Calculated properties

amorphous Se63Ge32S5 was studied in r²SCAN+rVV10 (remark: a learned potential made the glass), where its average Born effective charge of Ge equals 2.37 e, its average Born effective charge of S equals -1.51 e and its average Born effective charge of Se equals -1.09 e.
amorphous SnO2/In2O3-doped ZnO (8.6 mol% SnO2 and 7 mol% In2O3) was studied in r²SCAN+rVV10 (remark: a learned potential made the glass), where its average Born effective charge of In equals 3.17 e, its average Born effective charge of O equals -2.08 e, its average Born effective charge of Sn equals 3.91 e and its average Born effective charge of Zn equals 2.11 e.
Within r²SCAN+rVV10, amorphous In2O3-Ga2O3-ZnO (31.9 mol% Ga2O3 and 27.6 mol% ZnO, balance In2O3) (remark: a learned potential made the glass) is found to have an average Born effective charge of Ga of 2.92 e, an average Born effective charge of In of 3.25 e, an average Born effective charge of O of -2.07 e and an average Born effective charge of Zn of 2.12 e.
amorphous Ge35Te26Se21Ga18 was studied in r²SCAN+rVV10 (remark: a learned potential made the glass), where its average Born effective charge of Ga equals 2.49 e, its average Born effective charge of Ge equals 1.38 e, its average Born effective charge of Se equals -2.12 e and its average Born effective charge of Te equals -1.78 e.
amorphous HfO2–Al2O3–Y2O3–La2O3 (67.5 mol% HfO2, 13.2 mol% Al2O3, 9.9 mol% Y2O3, 9.3 mol% La2O3) was studied in r²SCAN+rVV10 (remark: a learned potential made the glass), where its average Born effective charge of Al equals 2.88 e, its average Born effective charge of Hf equals 4.78 e, its average Born effective charge of La equals 4.21 e, its average Born effective charge of O equals -2.38 e and its average Born effective charge of Y equals 3.84 e.
amorphous B45H15N40 (mass density 2.411 g cm⁻³) was studied in r²SCAN+rVV10 (remark: a learned potential made the glass), where its average Born effective charge of B equals 1.82 e, its average Born effective charge of H equals 0.01 e and its average Born effective charge of N equals -2.09 e.
amorphous Te40Si36As24 was studied in r²SCAN+rVV10 (remark: a learned potential made the glass), where its average Born effective charge of As equals -0.39 e, its average Born effective charge of Si equals 1.39 e and its average Born effective charge of Te equals -1.00 e.
amorphous HfO2–SrO–Sc2O3 (61.5 mol% HfO2, 35.9 mol% SrO, 2.6 mol% Sc2O3) was studied in r²SCAN+rVV10 (remark: a learned potential made the glass), where its average Born effective charge of Hf equals 4.61 e, its average Born effective charge of O equals -2.37 e, its average Born effective charge of Sc equals 3.58 e and its average Born effective charge of Sr equals 2.56 e.
Within r²SCAN+rVV10, an amorphous solid of 31.2% In2O3, 31.2% Ga2O3, 37.5% ZnO by moles (remark: a learned potential made the glass) is found to have an average Born effective charge of Ga of 2.91 e, an average Born effective charge of In of 3.22 e, an average Born effective charge of O of -2.07 e and an average Born effective charge of Zn of 2.15 e.
Within r²SCAN+rVV10, amorphous Se57Sb27Ge8Te8 (remark: a learned potential made the glass) is found to have an average Born effective charge of Ge of 2.60 e, an average Born effective charge of Sb of 3.14 e, an average Born effective charge of Se of -1.84 e and an average Born effective charge of Te of -0.06 e.
Within r²SCAN+rVV10, amorphous Hf54Zr33Al13 oxide (remark: a learned potential made the glass) is found to have an average Born effective charge of Al of 3.09 e, an average Born effective charge of Hf of 5.03 e, an average Born effective charge of O of -2.47 e and an average Born effective charge of Zr of 5.09 e.
Within r²SCAN+rVV10, amorphous Si0.8Y0.14Mg0.06O0.75N0.75 (remark: a learned potential made the glass) is found to have an average Born effective charge of Mg of 2.09 e, an average Born effective charge of N of -2.29 e, an average Born effective charge of O of -1.98 e, an average Born effective charge of Si of 3.20 e and an average Born effective charge of Y of 3.66 e.
amorphous TiO2–Ta2O5–PbO (77.9 mol% TiO2, 16.3 mol% Ta2O5, 5.8 mol% PbO) was studied in r²SCAN+rVV10 (remark: a learned potential made the glass), where its average Born effective charge of O equals -2.63 e, its average Born effective charge of Pb equals 3.36 e, its average Born effective charge of Ta equals 6.47 e and its average Born effective charge of Ti equals 5.24 e.
amorphous Zr0.54Hf0.38Ba0.08O1.28N0.43 was studied in r²SCAN+rVV10 (remark: a learned potential made the glass), where its average Born effective charge of Ba equals 2.97 e, its average Born effective charge of Hf equals 4.79 e, its average Born effective charge of N equals -3.22 e, its average Born effective charge of O equals -2.63 e and its average Born effective charge of Zr equals 4.95 e.
amorphous Nb67Ta33 oxide was studied in r²SCAN+rVV10 (remark: a learned potential made the glass), where its average Born effective charge of Nb equals 6.18 e, its average Born effective charge of O equals -2.50 e and its average Born effective charge of Ta equals 6.39 e.
Within r²SCAN+rVV10, amorphous Al0.64B0.21Zr0.15O1.27N0.21 (remark: a learned potential made the glass) is found to have an average Born effective charge of Al of 2.84 e, an average Born effective charge of B of 2.13 e, an average Born effective charge of N of -2.22 e, an average Born effective charge of O of -1.96 e and an average Born effective charge of Zr of 4.56 e.